First-principles data

- orthorhombic FrCsRb2Pt2H4 [Amm2, No. 38]: PET-MAD-S 1.6 (machine-learned potential) volume of the unit cell 507.6 Å³, number of atoms in the cell 20
- rhombohedral Rb3Al2GaBi3H3 [R3, No. 146]: DFT (r2SCAN) unit cell volume (hexagonal axes) 1011 Å³, number of formula units Z 3, volume per atom 28.10 Å³
- Si3As4 [P-43m]: PET-OMat-S (machine-learned potential) conventional cell volume (Z = 1) 154.6 Å³, volume per atom 22.09 Å³
- triclinic Ba4Cu4TeSSe4 [P-1, No. 2]: DFT (PBEsol) (remark: doubtful: it relaxed to a cell whose proportions differ from the given one's by over 8%) cell volume V (14 atoms) 349.0 Å³
- cubic Sc2IrCu [Fm-3m, No. 225]: SCAN+rVV10 cell volume V (Z = 4) 262.0 Å³
- tetragonal Tl2AlGe4BO12 [I-4, No. 82]: DFT (r2SCAN) conventional cell volume (Z = 8) 2402 Å³
- GaCrO3 [R3c]: DFT (PBE) cell volume V (hexagonal axes, Z = 6) 300.6 Å³
- WMn2FeB4 [Pm]: DFT (r2SCAN) conventional cell volume 72.72 Å³, number of atoms in the cell 8
- trigonal ordered Al4.5In1.5N [P-3m1, No. 164]: PET-MAD-S 1.6 (machine-learned potential) volume of the conventional unit cell (14 atoms) 242.0 Å³, volume per atom 17.29 Å³
- monoclinic CaGe4O9 [C2, No. 5]: rigid-ion Morse (force field) unit cell volume 358.2 Å³, number of atoms in the cell 28
- trigonal tin dioxide (SnO2) [P3_221, No. 154]: DFT (PBE) conventional cell volume (Z = 3) 161.7 Å³
- cubic CaZnMn4Se8 [F-43m, No. 216]: DFT (PBEsol) (remark: not the ground state) volume of the unit cell (56 atoms) 1256 Å³
- Li2SiTeSe2 [Cmc21]: r²SCAN+rVV10 cell volume 595.0 Å³, number of formula units Z 4
- trigonal Hg2Cd2SeTe3 [P3m1, No. 156]: r²SCAN-L volume of the conventional unit cell 276.6 Å³, number of formula units Z 1
- trigonal Al4B2As3Sb3 [P3m1, No. 156]: PET-OMat-S (machine-learned potential) unit cell volume 282.2 Å³, number of atoms in the cell 12
- hexagonal La2Ga2I [P6_3/mmc, No. 194]: r²SCAN+rVV10 unit cell volume 279.2 Å³, number of formula units Z 2
- GeSiC2 [R3m]: optB88-vdW cell volume V (hexagonal axes) 136.6 Å³, number of formula units Z 3, volume per atom 11.38 Å³
- tetragonal UAsN [I4/mmm, No. 139]: r²SCAN+rVV10 cell volume V 215.3 Å³, number of atoms in the cell 12
- monoclinic AgGa2Si2As5 [Cc, No. 9]: DFT (r2SCAN) unit cell volume (40 atoms) 895.6 Å³
- orthorhombic MoCoNiSi6 [Imm2, No. 44]: DFT (r2SCAN) conventional cell volume 246.8 Å³, number of formula units Z 2
- orthorhombic Hf3MoN4 [Cmmm, No. 65]: DFT (PBE) conventional cell volume 179.3 Å³, number of formula units Z 2
- monoclinic GaNbTe3 [C2, No. 5]: r²SCAN+rVV10 unit cell volume 3522 Å³, number of atoms in the cell 120
- tetragonal NbMo3 [P4/mmm, No. 123]: DFT (PBEsol) unit cell volume (Z = 1) 63.07 Å³
- cubic beryllium peroxide (BeO2) [Pa-3, No. 205]: DFT (r2SCAN) unit cell volume (Z = 4) 78.17 Å³
- orthorhombic Zn(OH)2·H2O [Pna2_1, No. 33]: r²SCAN+rVV10 cell volume V 257.9 Å³, number of atoms in the cell 32, volume per atom 8.060 Å³
- monoclinic Hg2Mg4SSe5 [Cm, No. 8]: DFT (PBEsol) conventional cell volume (Z = 2) 634.7 Å³
- tetragonal Li2CuVO4 [I-42m, No. 121]: r²SCAN+rVV10 volume of the conventional unit cell (Z = 2) 169.3 Å³
- wurtzite indium nitride: DFT (PBEsol) cell volume V 63.36 Å³, number of atoms in the cell 4
- orthorhombic NaLiCr2F8 [Immm, No. 71]: DFT (PBE) cell volume (24 atoms) 300.6 Å³
- monoclinic Sr6AuN [C2/m, No. 12]: r²SCAN+rVV10 unit cell volume (Z = 2) 622.4 Å³
- rhombohedral Mn6VO12 [R-3, No. 148]: r²SCAN+U volume of the conventional unit cell (hexagonal axes) 563.7 Å³, number of atoms in the cell 57
- GaAlAsP [R3m]: r²SCAN+rVV10 cell volume V (hexagonal axes) 256.7 Å³, number of atoms in the cell 12